crystal & symmetry & method & calculated smallest direct gap [eV] \\
\hline
ThSnI6 & P-31c & hybrid DFT (HSE06) & 3.51 \\